First-principles data

compound; symmetry; case; measured; functional; remark; result
Cu2AgGa2; Cmmm; -; -; r2SCAN; -; "reflectance (450 nm) 66 %; reflectance (550 nm) 67 %; reflectance (633 nm) 71 %; reflectance (650 nm) 72 %"
MnMoTeO6; P2_12_12; (001) facet, outermost layer 2 O, subsurface Mo; -; r2SCAN+U+rVV10; -; "cleavage energy 34.7 meV/Å²; tensile surface stress averaged over directions 0.1 N/m"
Aurivillius-phase SrBi2Ta2O9; Cmc2_1; (110) facet, outermost layer BiO, subsurface O, from the bulk band edges; -; r2SCAN; -; surface ionization energy 6.82 eV
La6MoO12; R-3; zirconium at the lanthanum position; -; r2SCAN with HSE06 band edges; further charges may be stable; "transition level above valence band (+1/0) 2.70 eV; transition level below conduction band (+1/0) 1.02 eV"
K3Bi(0001) (P6_3/mmc) deposited on GaN(10-10) (P6_3mc); -; -; -; r2SCAN+rVV10; -; "work of separation 1.07 J/m²; shortest distance across 2.68 Å; interface dipole -2.94 eV"
Fe6Al2B; Fm-3m; -; -; r2SCAN; -; density 6.28 g/cm³
K2PbBr4; C2/m; -; -; PET-MAD-S 1.6 (machine-learned potential); -; lowest optical phonon at the zone centre (negative if imaginary) 43.07 cm⁻¹
cerussite (PbCO3); Pnma; Cl on O's site, site 4c at 0.1 0.25 0.59; -; r2SCAN with HSE06 band edges; -; "transition level above valence band (+1/-1) 2.76 eV; transition level below conduction band (+1/-1) 1.87 eV"
BiAsN; Cm; -; -; r2SCAN+rVV10; -; "mean Bader charge (Bi) 0.36 e; mean Bader charge (As) -0.34 e; mean Bader charge (N) -0.02 e"
FrBa2Cr2F11; I4/mmm; -; -; r2SCAN+U shifted to the HSE06 gap; -; "onset of direct absorption at 1 per μm 6.88 eV; calculated onset above band gap 0.99 eV; onset of direct absorption at 10 per μm 6.91 eV; direct absorption at 589 nm 0.00 per μm; efficiency of an ideal solar cell 0.5 μm thick by direct absorption 0.0 %"
NbSe2Br2; C2/m; electron carriers; -; r2SCAN+SOC; The undoped crystal's own electrons and holes change the coefficient by 10 μV/K or more up to 10¹⁸ per cm³ at 900 K, and the second set's often at heavier doping and lower temperature too. Those values hang on the gap, and on giving electrons and holes the same relaxation time. r2SCAN usually makes a gap too narrow. HSE06 gives these bands a gap of 1.73 eV; "Seebeck coefficient at 600 K (doping 1e+18 per cm³) -739 μV/K; Seebeck coefficient at 600 K (doping 1e+19 per cm³) -541 μV/K; Seebeck coefficient at 600 K (doping 1e+20 per cm³) -342 μV/K; Seebeck coefficient at 600 K (doping 1e+21 per cm³) -142 μV/K"
ordered In0.125Ga0.875As; F-43m; interstitial gallium, at the allowed chemical potentials that minimize its formation energy; -; r2SCAN with HSE06 band edges; -; formation energy with Fermi level in mid gap 2.63 eV
CaTiO3(010) (Pnma) deposited on Bi2TeO6(010) (Cmce); -; -; -; r2SCAN+rVV10; -; "work of separation 1.82 J/m²; shortest distance across 2.31 Å; interface dipole -3.02 eV"
TlNCl; Immm; -; -; HSE06; -; "calculated least direct gap 4.31 eV; calculated band gap with spin-orbit coupling 4.02 eV; calculated least direct gap with spin-orbit coupling 4.16 eV"
Sr3NbSn2O9; P-3m1; with the lattice vectors of Ba3NbSn2O9; -; r2SCAN; -; lowest optical phonon at the zone centre (negative if imaginary) -142.3 cm⁻¹
Pb2Se5; C2; -; -; r2SCAN+rVV10; -; volume 28.5 Å³ per atom
SrBiS2F; P4/nmm; (001) facet, outermost layer S, subsurface Bi, from the bulk band edges; -; HSE06; -; surface electron affinity 4.24 eV
D011 NiAl3; -; at T = 600 K; -; r2SCAN; "metallic, and in good metals electrons carry most of the heat; by r2SCAN, their part is 53 W/(m K) at 300 K; the lattice part leaves out scattering by electrons, so may be too high"; "lattice thermal conductivity 2.9 W/(m K); isotopically pure lattice thermal conductivity 2.9 W/(m K); lattice thermal conductivity in 100 nm grains 2.4 W/(m K); lattice thermal diffusivity 1.0 mm²/s; isochoric heat capacity 2.80 MJ/(m³ K); heat capacity weighted anharmonic linewidth percent of frequency 3.3"
K2ZnZrSeS3; Cm; -; -; r2SCAN; -; "shear modulus 24 GPa; Young's modulus 60 GPa"
Cu2Cr3SbS8; R-3m; -; -; r2SCAN; -; states at Fermi level with spin-orbit coupling 0.019 per eV per atom
WO3; R-3c; -; WO3 (P21/c): smallest direct gap = 3.5 eV (direct optical gap, photoelectrochemical); HSE06; -; calculated least direct gap 2.15 eV
V6NiRh5; Immm; -; -; r2SCAN; -; "plasma frequency 3.48 eV; rms Fermi velocity 2.87 ×10⁵ m/s; resistivity times mean free path 13.2 ×10⁻¹⁶ Ω m²; lowest plasma frequency 3.35 eV; highest plasma frequency 3.61 eV; resistivity times mean free path along best axis 12.4 ×10⁻¹⁶ Ω m²"
Pb2Cd3(SeO3)4I2; P2/c; -; -; r2SCAN; -; distance to the next valence band 0.00 eV
C10H16CaCuO10; P-1; -; -; r2SCAN+rVV10; -; site moments (Cu) 0.66 μB